DFT results

formula & symmetry & case & method & remark & formation enthalpy [eV] \\
\hline
triclinic bismuth niobate & - & neutral vacant bismuth site, Wyckoff position 2i (0.27, 0.12, 0.63), Bi-rich limit & r2SCAN meta-GGA & - & 6.2 \\
MgCu4Sn-type LaMgNi4 & - & neutral vacant magnesium site, relative to the pure elements, supercell of 24 atoms & DFT-LDA & doubtful: it includes the strain energy of another functional's geometry & 0.9 \\
tetragonal IrO4Ru & I41md, no. 109 & neutral vacant iridium site, iridium chemical potential at its upper limit & r2SCAN meta-GGA & - & 3.8 \\
orthorhombic In4LaNi & Cmcm, no. 63 & neutral vacant lanthanum site, lanthanum chemical potential at its upper limit & r2SCAN meta-GGA & - & 3.0 \\
triclinic silver ditungstate & P-1, no. 2 & neutral vacant oxygen site, Wyckoff position 2i (0.34, 0.23, 0.51), O-rich limit & r2SCAN meta-GGA & - & 4.0 \\
tetragonal BaMn2O5Y & P4/mmm, no. 123 & neutral vacant barium site, barium chemical potential at its upper limit & r2SCAN+U & - & 5.3 \\
trigonal OTi3 & P-31c, no. 163 & neutral vacant oxygen site, under O-rich growth conditions, 2a site at x = 0, y = 0, z = 0.25 & r2SCAN meta-GGA & - & 6.0 \\
monoclinic Si13Sn3 & Cm, no. 8 & neutral vacant silicon site (site 13 of 13), Sn-rich case, periodic cell with 48 atoms & N12 & doubtful: it includes the strain energy of another functional's geometry & 3.9 \\